With r2SCAN, we obtain for MnAu2Sn3 in #115 a ρ_calc of 9.55 g/cm³, an energy relative to competing phases of 53 meV/atom, an atomisation energy per atom of 3.43 eV per atom and a total DOS at the Fermi energy of 0.31 per eV per atom.

Calculations on Ba2SrSc2O6 in #139 with r2SCAN yield an in-plane (ab) electron effective mass of 0.94 m_e.

Calculations on Hf3SnO8 in #65 with r2SCAN yield a ΔH_f of -3.18 eV per atom.

With r2SCAN with HSE06 band edges, we obtain for Li on Hg's site in MgHgZn2S4 in I-42m (remark: further charges may be stable) a ZPL position for electron capture by a center of charge 0 of 2.28 eV, a Franck–Condon shift for electron capture at charge 0 of 0.82 eV, a mean phonon energy of the q → q − 1 electron-capture transition with q = 0 of 27 meV, a lower bound to the Huang-Rhys S factor for electron capture at a centre in charge state 0 of 30.0, a classical barrier height E_b for radiationless electron capture at defect charge 0 of 0.66 eV and a vertical emission energy for radiative electron capture by the 0 state of 1.47 eV.

With r2SCAN+rVV10, we obtain for SrMg2As2 in #164 (absolute temperature 300 K) a phonon frequency below which 50% of the heat is carried of 75 cm^-1 and a phonon frequency below which 90% of the heat is carried of 123 cm^-1.

With r2SCAN, we obtain for Sr2Ir3AuSn4 in #115 a 5p orbital population per Sn atom (occupied states) of 2.9 and an occupied Sn 5p band center relative to the Fermi level of -3.35 eV.

Calculations on Ba2Mg3AgSn4 in #115 with r2SCAN yield a density of states at the Fermi energy including spin-orbit interaction of 0.33 per eV per atom.

With r2SCAN, we obtain for layered perovskite Na2Eu2Ti3O10 a modulus of elasticity in shear of 66.4 GPa, a Young's modulus of 170 GPa, a Poisson's ratio σ of 0.28, a ρ_calc of 5.26 g/cm³, an inverse volume compressibility of 128 GPa and a universal anisotropy of 0.62.

Calculations on Ge2Po3O10 in #2 with HSE06 yield an ion-clamped dielectric constant of 4.91, a min ω_opt(Γ) of -56 cm^-1 and a top of the phonon spectrum at Γ with the LO–TO correction applied of 860 cm^-1.

With r2SCAN+rVV10, we obtain for amorphous 42.9Al2O3-57.1ZrO2 (mol%) (remark: a learned potential made the glass) a density d of 4.25 g/cm³.

Calculations on MgMo2Si2 in #127 with PET-OMat-S (machine-learned potential) yield an atomic volume of 14.8 Å³/atom.

Calculations on NiRuAl2 in #123 with r2SCAN yield a Ni-3d N(E_F) per eV per Ni atom of 0.19, a Ru-4d N(E_F) per eV per Ru atom of 0.25 and an Al-3p N(E_F) per eV per Al atom of 0.11.